Simulation summary

compound & space group & functional & remark & net magnetic moment [μB/formula unit] \\
\hline
KMgAlH₆ & I4/mmm & GGA-PBEsol & - & 0.00 \\
Hf₂Zr₂Tl₂C₃ & P3̄m1 & r²SCAN & - & 0.00 \\
ullmannite-type PdSbS & P2₁3 & r2SCAN+rVV10 & - & 0.00 \\
Fe₂SiO₄ spinel & - & LDA & other calculations of this phase find no net moment & 8.00 \\
TiCd₂ & P6₃/mmc & GGA-PBEsol & another spin order may be lower & 1.40 \\
MgMnPt4Au2N2 & I4/mmm & OFR2 & not the ground state & 3.65 \\
BaPbIn₂Ge₈N₁₄ & P3 & r²SCAN & - & 0.00 \\
SrIr3B2 & P6/mmm & r²SCAN & - & 0.00 \\